Computed values

* vulcanite copper monotelluride (Pmmn): r2SCAN+D3(BJ) unit-cell volume (4 atoms) 89.42 Å³
* Ga3Al2Sb5 (R3m): PBEsol unit-cell volume (hexagonal axes) 863.8 Å³, number of atoms in the cell 30
* CaGd₂Te₄ (C2/m): r2SCAN+rVV10 unit cell volume 490.3 Å³, number of formula units Z 2
* Ba₂NiCu₃Si₂ (P3m1): MACE-MPA-0 (machine-learned potential) cell volume 173.7 Å³, number of atoms in the cell 8, volume per atom 21.72 Å³